rev-vdW-DF2 gives TeOI2 (Pmmn) a conduction-band effective mass of 0.36 m_e.